DFT results

| Formula | Space group | System | Functional | Highest power factor over relaxation time (300 K) [×10¹⁰ W/(m K² s)] | Highest power factor over relaxation time (600 K) [×10¹⁰ W/(m K² s)] | Highest power factor over relaxation time (900 K) [×10¹⁰ W/(m K² s)] |
|---|---|---|---|---|---|---|
| KSeO2F | P21/m | holes | r2SCAN+SOC | 12 | 22 | 26 |